Ba2MgIrO6 (Fm-3m, cubic)
functional: r2SCAN meta-GGA
net magnetic moment per magnetic atom with unconstrained spin directions: 0.00 μ_B

copper(II) metasilicate (CuSiO3) (Pmma, orthorhombic)
functional: r2SCAN+U+rVV10
net magnetic moment per magnetic atom with unconstrained spin directions: 0.00 μ_B